{"compound": "tetragonal BiCrTiO6", "space_group": "P42nm, #102", "system": "at 300 kelvin", "method": "r2SCAN+U", "median free path of the heat carriers [nm]": 64, "median velocity of the phonons responsible for heat conduction [km/s]": 3.4, "median τ_ph (heat carriers) [ps]": 17}
{"compound": "orthorhombic ErAsTe", "space_group": "Pnma, #62", "system": "at 600 kelvin", "method": "r²SCAN", "median free path of the heat carriers [nm]": 12, "median velocity of the phonons responsible for heat conduction [km/s]": 2.0, "median τ_ph (heat carriers) [ps]": 5.7}
{"compound": "orthorhombic SrMgO2", "space_group": "Pnma, #62", "system": "at 600 kelvin", "method": "r²SCAN", "median free path of the heat carriers [nm]": 8.7, "median velocity of the phonons responsible for heat conduction [km/s]": 3.3, "median τ_ph (heat carriers) [ps]": 2.5}
{"compound": "CuSc5Se8", "space_group": "F-43m", "system": "at 300 K", "method": "r²SCAN", "median free path of the heat carriers [nm]": 67, "median velocity of the phonons responsible for heat conduction [km/s]": 2.1, "median τ_ph (heat carriers) [ps]": 26}
{"compound": "filled skutterudite CeRu4As12", "system": "at 600 kelvin", "method": "r²SCAN", "median free path of the heat carriers [nm]": 19, "median velocity of the phonons responsible for heat conduction [km/s]": 2.7, "median τ_ph (heat carriers) [ps]": 6.1}
{"compound": "hexagonal Mo2Se3S", "space_group": "P-6m2, #187", "system": "at 300 kelvin", "method": "r2SCAN+rVV10", "median free path of the heat carriers [nm]": 140, "median velocity of the phonons responsible for heat conduction [km/s]": 3.1, "median τ_ph (heat carriers) [ps]": 36}
{"compound": "orthorhombic LaY3V4O16", "space_group": "C222, #21", "system": "at 600 kelvin", "method": "r²SCAN", "median free path of the heat carriers [nm]": 13, "median velocity of the phonons responsible for heat conduction [km/s]": 3.4, "median τ_ph (heat carriers) [ps]": 3.3}
{"compound": "Ba2ZnSc(BO3)3", "space_group": "P-1", "system": "at 300 K", "method": "r²SCAN", "median free path of the heat carriers [nm]": 51, "median velocity of the phonons responsible for heat conduction [km/s]": 2.7, "median τ_ph (heat carriers) [ps]": 13}
{"compound": "Cu2O3", "space_group": "Fdd2", "system": "at 300 K", "method": "r²SCAN", "median free path of the heat carriers [nm]": 92, "median velocity of the phonons responsible for heat conduction [km/s]": 3.3, "median τ_ph (heat carriers) [ps]": 24}
{"compound": "monoclinic AlTaO4", "space_group": "C2/m, #12", "system": "at 600 kelvin", "method": "r²SCAN", "median free path of the heat carriers [nm]": 40, "median velocity of the phonons responsible for heat conduction [km/s]": 3.3, "median τ_ph (heat carriers) [ps]": 10}
{"compound": "ZnCo3F8", "space_group": "C222", "system": "at 300 K", "method": "r2SCAN+U", "median free path of the heat carriers [nm]": 20, "median velocity of the phonons responsible for heat conduction [km/s]": 2.2, "median τ_ph (heat carriers) [ps]": 8.7}
{"compound": "tetragonal PdSe", "space_group": "P42/m, #84", "system": "at 600 kelvin", "method": "r²SCAN", "median free path of the heat carriers [nm]": 55, "median velocity of the phonons responsible for heat conduction [km/s]": 2.0, "median τ_ph (heat carriers) [ps]": 23}
{"compound": "DyNiBi", "space_group": "F-43m", "system": "at 300 K", "method": "r²SCAN", "median free path of the heat carriers [nm]": 33, "median velocity of the phonons responsible for heat conduction [km/s]": 2.0, "median τ_ph (heat carriers) [ps]": 16}
{"compound": "tetragonal SrLaMo2O8", "space_group": "I-4, #82", "system": "at 300 kelvin", "method": "r2SCAN+U", "median free path of the heat carriers [nm]": 23, "median velocity of the phonons responsible for heat conduction [km/s]": 2.6, "median τ_ph (heat carriers) [ps]": 6.4}
{"compound": "Ba3LaInO6", "space_group": "R-3c", "system": "at 600 K", "method": "r²SCAN", "median free path of the heat carriers [nm]": 9.6, "median velocity of the phonons responsible for heat conduction [km/s]": 2.3, "median τ_ph (heat carriers) [ps]": 3.7}
{"compound": "orthorhombic ScNbIr2Bi2", "space_group": "Pmn21, #31", "system": "at 300 kelvin", "method": "r²SCAN", "median free path of the heat carriers [nm]": 72, "median velocity of the phonons responsible for heat conduction [km/s]": 2.1, "median τ_ph (heat carriers) [ps]": 34}
{"compound": "bixbyite Nd2O3", "system": "at 600 kelvin", "method": "r²SCAN", "median free path of the heat carriers [nm]": 69, "median velocity of the phonons responsible for heat conduction [km/s]": 2.7, "median τ_ph (heat carriers) [ps]": 21}
{"compound": "orthorhombic BaErCuS3", "space_group": "Cmcm, #63", "system": "at 300 kelvin", "method": "r²SCAN", "median free path of the heat carriers [nm]": 19, "median velocity of the phonons responsible for heat conduction [km/s]": 1.7, "median τ_ph (heat carriers) [ps]": 12}
{"compound": "AuCrS4", "space_group": "P2/m", "system": "at 300 K", "method": "r²SCAN", "median free path of the heat carriers [nm]": 82, "median velocity of the phonons responsible for heat conduction [km/s]": 2.4, "median τ_ph (heat carriers) [ps]": 35}
{"compound": "NbSiO4", "space_group": "I41/amd", "system": "at 600 K", "method": "r²SCAN", "median free path of the heat carriers [nm]": 24, "median velocity of the phonons responsible for heat conduction [km/s]": 4.5, "median τ_ph (heat carriers) [ps]": 4.7}
{"compound": "orthorhombic Ba3AlSb3", "space_group": "Cmce, #64", "system": "at 300 kelvin", "method": "r2SCAN+rVV10", "median free path of the heat carriers [nm]": 24, "median velocity of the phonons responsible for heat conduction [km/s]": 1.6, "median τ_ph (heat carriers) [ps]": 13}
{"compound": "monoclinic MnTe2S6", "space_group": "C2/m, #12", "system": "at 300 kelvin", "method": "r2SCAN+rVV10", "median free path of the heat carriers [nm]": 21, "median velocity of the phonons responsible for heat conduction [km/s]": 2.4, "median τ_ph (heat carriers) [ps]": 8.0}
{"compound": "Bi3InS6", "space_group": "R3m", "system": "at 300 K", "method": "r2SCAN+rVV10", "median free path of the heat carriers [nm]": 18, "median velocity of the phonons responsible for heat conduction [km/s]": 1.7, "median τ_ph (heat carriers) [ps]": 8.9}
{"compound": "tetragonal Ca5Bi3F", "space_group": "I4/mcm, #140", "system": "at 600 kelvin", "method": "r2SCAN+rVV10", "median free path of the heat carriers [nm]": 8.5, "median velocity of the phonons responsible for heat conduction [km/s]": 1.8, "median τ_ph (heat carriers) [ps]": 4.1}